{"compound": "Ca2O4Ti", "space_group": "No. 62", "system": "N_O, 4c (0.05, 0.25, 0.72)", "method": "r2SCAN with HSE06 band edges", "remark": "further charges may be stable", "ZPL energy for electron capture by the 0 charge state [eV]": 3.21, "lattice relaxation energy for electron capture by the 0 charge state [eV]": 0.99, "mean phonon energy Eph for capture of an electron by the 0 charge state [meV]": 68, "lower limit of the Huang-Rhys parameter for electron capture at q = 0": 14.7, "classical energy barrier to non-radiative electron capture by the defect in charge state 0 [eV]": 1.24, "peak photon energy emitted if electron capture by the 0 charge state is radiative [eV]": 2.22}
{"compound": "CdCu2S4Si", "space_group": "No. 31", "system": "P_Si", "method": "r2SCAN with HSE06 band edges", "remark": "further charges may be stable", "E_ZPL (hole capture, initial charge -1) [eV]": 1.65, "dFC (hole capture, initial charge state -1) [eV]": 0.63, "mean phonon energy ħω for hole capture at q = -1 [meV]": 9, "lower bound to the Huang-Rhys S factor for hole capture at a centre in charge state -1": 72.5, "ΔEb (classical, nonradiative hole capture, q = -1) [eV]": 0.41, "PL band maximum ħω_max for radiative capture of a VBM hole in charge state -1 [eV]": 1.02}
{"compound": "ferroelectric LN", "system": "Cu_Nb", "method": "r2SCAN with HSE06 band edges", "remark": "further charges may be stable", "E_ZPL (hole capture, initial charge -3) [eV]": 2.65, "dFC (hole capture, initial charge state -3) [eV]": 0.73, "mean phonon energy ħω for hole capture at q = -3 [meV]": 73, "lower bound to the Huang-Rhys S factor for hole capture at a centre in charge state -3": 9.9, "ΔEb (classical, nonradiative hole capture, q = -3) [eV]": 1.27, "PL band maximum ħω_max for radiative capture of a VBM hole in charge state -3 [eV]": 1.92}
{"compound": "CdZnTe2", "space_group": "R3m", "system": "interstitial Cd", "method": "r2SCAN+rVV10 with HSE06 band edges", "remark": "further charges may be stable", "E_ZPL (hole capture, initial charge +1) [eV]": 1.30, "dFC (hole capture, initial charge state +1) [eV]": 0.47, "PL band maximum ħω_max for radiative capture of a VBM hole in charge state +1 [eV]": 0.83, "PL band width W(300 K) for hole capture by the +1 state [eV]": 0.37}
{"compound": "BiCuW2O8", "space_group": "P-1", "system": "O vacancy, site 2i at 0.5 0.73 0.92", "method": "r2SCAN with HSE06 band edges", "ZPL energy for electron capture by the +1 charge state [eV]": 1.18, "lattice relaxation energy for electron capture by the +1 charge state [eV]": 1.13, "mean phonon energy Eph for capture of an electron by the +1 charge state [meV]": 27, "classical energy barrier to non-radiative electron capture by the defect in charge state +1 [eV]": 0.00}
{"compound": "pyrope (Al2Mg3O12Si3)", "system": "Al_Si", "method": "r2SCAN with HSE06 band edges", "remark": "further charges may be stable", "ZPL energy for electron capture by the 0 charge state [eV]": 5.31, "lattice relaxation energy for electron capture by the 0 charge state [eV]": 1.82, "mean phonon energy Eph for capture of an electron by the 0 charge state [meV]": 67, "lower limit of the Huang-Rhys parameter for electron capture at q = 0": 27.3, "classical energy barrier to non-radiative electron capture by the defect in charge state 0 [eV]": 1.68, "peak photon energy emitted if electron capture by the 0 charge state is radiative [eV]": 3.49}
{"compound": "MgHgSi2P4", "space_group": "I-4", "system": "O on P's site", "method": "r2SCAN with HSE06 band edges", "remark": "further charges may be stable", "E_ZPL (hole capture, initial charge -1) [eV]": 1.27, "dFC (hole capture, initial charge state -1) [eV]": 0.74, "mean phonon energy ħω for hole capture at q = -1 [meV]": 12, "ΔEb (classical, nonradiative hole capture, q = -1) [eV]": 0.09, "PL band maximum ħω_max for radiative capture of a VBM hole in charge state -1 [eV]": 0.53, "PL band width W(300 K) for hole capture by the -1 state [eV]": 0.47}
{"compound": "CaZnF4", "space_group": "I41/a", "system": "Ca on Zn's site", "method": "r2SCAN with HSE06 band edges", "ZPL energy for electron capture by the +1 charge state [eV]": 6.01, "lattice relaxation energy for electron capture by the +1 charge state [eV]": 2.84, "mean phonon energy Eph for capture of an electron by the +1 charge state [meV]": 53, "lower limit of the Huang-Rhys parameter for electron capture at q = +1": 53.3, "classical energy barrier to non-radiative electron capture by the defect in charge state +1 [eV]": 0.88, "peak photon energy emitted if electron capture by the +1 charge state is radiative [eV]": 3.17}
{"compound": "zirconium fluoride (ZrF4)", "space_group": "No. 14", "system": "Cu_i", "method": "r2SCAN with HSE06 band edges", "remark": "further charges may be stable", "E_ZPL (hole capture, initial charge +1) [eV]": 4.22, "dFC (hole capture, initial charge state +1) [eV]": 1.62, "mean phonon energy ħω for hole capture at q = +1 [meV]": 49, "lower bound to the Huang-Rhys S factor for hole capture at a centre in charge state +1": 33.3, "ΔEb (classical, nonradiative hole capture, q = +1) [eV]": 1.05, "PL band maximum ħω_max for radiative capture of a VBM hole in charge state +1 [eV]": 2.60}
{"compound": "AgAlSe4Si", "space_group": "No. 82", "system": "F_Se", "method": "r2SCAN+rVV10 with HSE06 band edges", "ZPL energy for electron capture by the 0 charge state [eV]": 1.64, "lattice relaxation energy for electron capture by the 0 charge state [eV]": 1.17, "mean phonon energy Eph for capture of an electron by the 0 charge state [meV]": 25, "classical energy barrier to non-radiative electron capture by the defect in charge state 0 [eV]": 0.05}
{"compound": "ordered Ga0.2Al0.8P", "space_group": "No. 44", "system": "V_Ga", "method": "r2SCAN with HSE06 band edges", "remark": "further charges may be stable", "ZPL energy for electron capture by the +3 charge state [eV]": 1.41, "lattice relaxation energy for electron capture by the +3 charge state [eV]": 0.33, "mean phonon energy Eph for capture of an electron by the +3 charge state [meV]": 19, "lower limit of the Huang-Rhys parameter for electron capture at q = +3": 17.4, "classical energy barrier to non-radiative electron capture by the defect in charge state +3 [eV]": 0.90, "peak photon energy emitted if electron capture by the +3 charge state is radiative [eV]": 1.08}
{"compound": "PtO2N2", "space_group": "R-3m", "system": "N vacancy", "method": "r2SCAN+rVV10 with HSE06 band edges", "E_ZPL (hole capture, initial charge -1) [eV]": 2.28, "dFC (hole capture, initial charge state -1) [eV]": 0.28, "mean phonon energy ħω for hole capture at q = -1 [meV]": 64, "lower bound to the Huang-Rhys S factor for hole capture at a centre in charge state -1": 4.4, "ΔEb (classical, nonradiative hole capture, q = -1) [eV]": 3.57, "PL band maximum ħω_max for radiative capture of a VBM hole in charge state -1 [eV]": 2.00}
{"compound": "scandium tellurate (Sc2TeO6)", "space_group": "No. 136", "system": "Sb_Te", "method": "r2SCAN with HSE06 band edges", "remark": "further charges may be stable", "ZPL energy for electron capture by the 0 charge state [eV]": 3.74, "lattice relaxation energy for electron capture by the 0 charge state [eV]": 1.04, "mean phonon energy Eph for capture of an electron by the 0 charge state [meV]": 60, "lower limit of the Huang-Rhys parameter for electron capture at q = 0": 17.3, "classical energy barrier to non-radiative electron capture by the defect in charge state 0 [eV]": 1.76, "peak photon energy emitted if electron capture by the 0 charge state is radiative [eV]": 2.70}
{"compound": "AsBe2P3Si2", "space_group": "No. 5", "system": "Nb_Si", "method": "r2SCAN with HSE06 band edges", "ZPL energy for electron capture by the +1 charge state [eV]": 1.04, "lattice relaxation energy for electron capture by the +1 charge state [eV]": 0.09, "peak photon energy emitted if electron capture by the +1 charge state is radiative [eV]": 0.95, "emission FWHM at 300 K for electron capture in charge state +1 [eV]": 0.16}
{"compound": "O8Sr6Ti", "space_group": "No. 225", "system": "V_Sr", "method": "r2SCAN with HSE06 band edges", "ZPL energy for electron capture by the -1 charge state [eV]": 3.40, "lattice relaxation energy for electron capture by the -1 charge state [eV]": 1.21, "mean phonon energy Eph for capture of an electron by the -1 charge state [meV]": 49, "lower limit of the Huang-Rhys parameter for electron capture at q = -1": 24.8, "classical energy barrier to non-radiative electron capture by the defect in charge state -1 [eV]": 0.99, "peak photon energy emitted if electron capture by the -1 charge state is radiative [eV]": 2.19}
{"compound": "lanthanum zirconate pyrochlore", "system": "La_Zr", "method": "r2SCAN with HSE06 band edges", "ZPL energy for electron capture by the 0 charge state [eV]": 4.58, "lattice relaxation energy for electron capture by the 0 charge state [eV]": 1.24, "mean phonon energy Eph for capture of an electron by the 0 charge state [meV]": 54, "lower limit of the Huang-Rhys parameter for electron capture at q = 0": 23.0, "classical energy barrier to non-radiative electron capture by the defect in charge state 0 [eV]": 2.25, "peak photon energy emitted if electron capture by the 0 charge state is radiative [eV]": 3.34}
{"compound": "tricadmium silicate (Cd3SiO5)", "space_group": "No. 129", "system": "Cr_Cd, 2c (0.25, 0.25, 0.46)", "method": "r2SCAN with HSE06 band edges", "remark": "further charges may be stable", "E_ZPL (hole capture, initial charge +1) [eV]": 1.39, "dFC (hole capture, initial charge state +1) [eV]": 1.17, "mean phonon energy ħω for hole capture at q = +1 [meV]": 31, "lower bound to the Huang-Rhys S factor for hole capture at a centre in charge state +1": 37.4, "ΔEb (classical, nonradiative hole capture, q = +1) [eV]": 0.01}
{"compound": "AsK2Mg2P", "space_group": "No. 99", "system": "Mg_K, 1b (0.5, 0.5, 0.28)", "method": "r2SCAN+rVV10 with HSE06 band edges", "E_ZPL (hole capture, initial charge 0) [eV]": 1.51, "dFC (hole capture, initial charge state 0) [eV]": 0.49, "mean phonon energy ħω for hole capture at q = 0 [meV]": 20, "lower bound to the Huang-Rhys S factor for hole capture at a centre in charge state 0": 24.1, "ΔEb (classical, nonradiative hole capture, q = 0) [eV]": 0.53, "PL band maximum ħω_max for radiative capture of a VBM hole in charge state 0 [eV]": 1.02}
{"compound": "GeO6S2", "space_group": "No. 14", "system": "Cu_i", "method": "r2SCAN with HSE06 band edges", "remark": "further charges may be stable", "ZPL energy for electron capture by the +2 charge state [eV]": 3.80, "lattice relaxation energy for electron capture by the +2 charge state [eV]": 0.78, "mean phonon energy Eph for capture of an electron by the +2 charge state [meV]": 70, "classical energy barrier to non-radiative electron capture by the defect in charge state +2 [eV]": 2.91, "peak photon energy emitted if electron capture by the +2 charge state is radiative [eV]": 3.02, "emission FWHM at 300 K for electron capture in charge state +2 [eV]": 0.59}
{"compound": "molybdenite (molybdenum disulphide)", "space_group": "No. 194", "system": "Ga_Mo", "method": "r2SCAN+rVV10 with HSE06 band edges", "remark": "further charges may be stable", "ZPL energy for electron capture by the 0 charge state [eV]": 1.14, "lattice relaxation energy for electron capture by the 0 charge state [eV]": 0.05, "peak photon energy emitted if electron capture by the 0 charge state is radiative [eV]": 1.09, "emission FWHM at 300 K for electron capture in charge state 0 [eV]": 0.12}
{"compound": "matlockite-type strontium chlorofluoride", "space_group": "No. 129", "system": "Cl_i", "method": "r2SCAN with HSE06 band edges", "remark": "further charges may be stable", "ZPL energy for electron capture by the 0 charge state [eV]": 4.90, "lattice relaxation energy for electron capture by the 0 charge state [eV]": 2.58, "mean phonon energy Eph for capture of an electron by the 0 charge state [meV]": 26, "lower limit of the Huang-Rhys parameter for electron capture at q = 0": 99.4, "classical energy barrier to non-radiative electron capture by the defect in charge state 0 [eV]": 0.52, "peak photon energy emitted if electron capture by the 0 charge state is radiative [eV]": 2.31}
{"compound": "Li4GeO4", "space_group": "Cmcm", "system": "Eu on Li's site, site 8g at 0.15 0.27 0.25", "method": "r2SCAN with HSE06 band edges", "ZPL energy for electron capture by the +2 charge state [eV]": 3.85, "lattice relaxation energy for electron capture by the +2 charge state [eV]": 0.95, "mean phonon energy Eph for capture of an electron by the +2 charge state [meV]": 72, "lower limit of the Huang-Rhys parameter for electron capture at q = +2": 13.1, "classical energy barrier to non-radiative electron capture by the defect in charge state +2 [eV]": 2.21, "peak photon energy emitted if electron capture by the +2 charge state is radiative [eV]": 2.90}
{"compound": "ordered Ga0.875Al0.125Sb", "space_group": "No. 216", "system": "Sb_Al", "method": "r2SCAN+rVV10 with HSE06 band edges", "remark": "further charges may be stable", "ZPL energy for electron capture by the +2 charge state [eV]": 0.58, "lattice relaxation energy for electron capture by the +2 charge state [eV]": 0.10, "mean phonon energy Eph for capture of an electron by the +2 charge state [meV]": 17, "lower limit of the Huang-Rhys parameter for electron capture at q = +2": 6.0, "classical energy barrier to non-radiative electron capture by the defect in charge state +2 [eV]": 0.60, "peak photon energy emitted if electron capture by the +2 charge state is radiative [eV]": 0.49}
{"compound": "CCl2N2Sr2", "space_group": "No. 12", "system": "O_Cl", "method": "r2SCAN with HSE06 band edges", "ZPL energy for electron capture by the 0 charge state [eV]": 4.20, "lattice relaxation energy for electron capture by the 0 charge state [eV]": 1.81, "mean phonon energy Eph for capture of an electron by the 0 charge state [meV]": 23, "lower limit of the Huang-Rhys parameter for electron capture at q = 0": 78.2, "peak photon energy emitted if electron capture by the 0 charge state is radiative [eV]": 2.39}
{"compound": "GaTeCl", "space_group": "Pnnm", "system": "Te on Cl's site", "method": "r2SCAN+rVV10 with HSE06 band edges", "E_ZPL (hole capture, initial charge -1) [eV]": 1.61, "dFC (hole capture, initial charge state -1) [eV]": 0.21, "mean phonon energy ħω for hole capture at q = -1 [meV]": 21, "lower bound to the Huang-Rhys S factor for hole capture at a centre in charge state -1": 10.0, "ΔEb (classical, nonradiative hole capture, q = -1) [eV]": 2.32, "PL band maximum ħω_max for radiative capture of a VBM hole in charge state -1 [eV]": 1.40}
{"compound": "ordered In1.5Ga0.5O3", "space_group": "No. 206", "system": "N_O", "method": "r2SCAN with HSE06 band edges", "E_ZPL (hole capture, initial charge -1) [eV]": 2.02, "dFC (hole capture, initial charge state -1) [eV]": 0.77, "mean phonon energy ħω for hole capture at q = -1 [meV]": 47, "lower bound to the Huang-Rhys S factor for hole capture at a centre in charge state -1": 16.3, "ΔEb (classical, nonradiative hole capture, q = -1) [eV]": 0.50, "PL band maximum ħω_max for radiative capture of a VBM hole in charge state -1 [eV]": 1.25}
{"compound": "LiZn(CO3)(OH)", "space_group": "Pmn21", "system": "Al on Zn's site", "method": "r2SCAN with HSE06 band edges", "remark": "further charges may be stable", "E_ZPL (hole capture, initial charge 0) [eV]": 3.85, "dFC (hole capture, initial charge state 0) [eV]": 2.60, "mean phonon energy ħω for hole capture at q = 0 [meV]": 102, "lower bound to the Huang-Rhys S factor for hole capture at a centre in charge state 0": 25.5, "PL band maximum ħω_max for radiative capture of a VBM hole in charge state 0 [eV]": 1.25}
{"compound": "dehydroxylated pyrophyllite (Al2O11Si4)", "system": "Al_Si, atomic position 2i: 0.41, 0.14, 0.3", "method": "r2SCAN+rVV10 with HSE06 band edges", "remark": "further charges may be stable", "ZPL energy for electron capture by the 0 charge state [eV]": 4.03, "lattice relaxation energy for electron capture by the 0 charge state [eV]": 1.28, "mean phonon energy Eph for capture of an electron by the 0 charge state [meV]": 79, "lower limit of the Huang-Rhys parameter for electron capture at q = 0": 16.2, "classical energy barrier to non-radiative electron capture by the defect in charge state 0 [eV]": 1.48, "peak photon energy emitted if electron capture by the 0 charge state is radiative [eV]": 2.76}
{"compound": "3C-SiC", "space_group": "F-43m", "system": "F on C's site", "method": "DFT-HSE06", "remark": "further charges may be stable", "ZPL energy for electron capture by the +3 charge state [eV]": 1.13, "lattice relaxation energy for electron capture by the +3 charge state [eV]": 0.16, "peak photon energy emitted if electron capture by the +3 charge state is radiative [eV]": 0.97, "emission FWHM at 300 K for electron capture in charge state +3 [eV]": 0.21}
{"compound": "h-boron nitride", "system": "Fe_B", "method": "DFT-HSE06", "E_ZPL (hole capture, initial charge -1) [eV]": 3.63, "dFC (hole capture, initial charge state -1) [eV]": 0.45, "mean phonon energy ħω for hole capture at q = -1 [meV]": 124, "ΔEb (classical, nonradiative hole capture, q = -1) [eV]": 5.61, "PL band maximum ħω_max for radiative capture of a VBM hole in charge state -1 [eV]": 3.18, "PL band width W(300 K) for hole capture by the -1 state [eV]": 0.56}
{"compound": "Si2(CN2)N2", "space_group": "Aea2", "system": "Sn on C's site", "method": "DD-RSH-CAM", "ZPL energy for electron capture by the 0 charge state [eV]": 3.89, "lattice relaxation energy for electron capture by the 0 charge state [eV]": 1.55, "mean phonon energy Eph for capture of an electron by the 0 charge state [meV]": 62, "lower limit of the Huang-Rhys parameter for electron capture at q = 0": 25.0, "classical energy barrier to non-radiative electron capture by the defect in charge state 0 [eV]": 0.89, "peak photon energy emitted if electron capture by the 0 charge state is radiative [eV]": 2.34}
{"compound": "HfLiRbS3", "space_group": "No. 63", "system": "Nb_Hf", "method": "r2SCAN with HSE06 band edges", "E_ZPL (hole capture, initial charge 0) [eV]": 1.43, "dFC (hole capture, initial charge state 0) [eV]": 0.57, "mean phonon energy ħω for hole capture at q = 0 [meV]": 34, "lower bound to the Huang-Rhys S factor for hole capture at a centre in charge state 0": 16.7, "ΔEb (classical, nonradiative hole capture, q = 0) [eV]": 0.33, "PL band maximum ħω_max for radiative capture of a VBM hole in charge state 0 [eV]": 0.87}